- CsRbOsO4 [C2]: HSE06 unit cell volume (42 atoms) 1168 Å³
- ScB7P8 [Imm2]: PBE+D3(BJ) unit-cell volume (32 atoms) 455.3 Å³, volume per atom 14.23 Å³